Calculated properties

At the r2SCAN+rVV10 level, AcY2Rb3Se6 (C2/m, no. 12) shows a calculated least direct gap with spin-orbit coupling of 2.71 eV.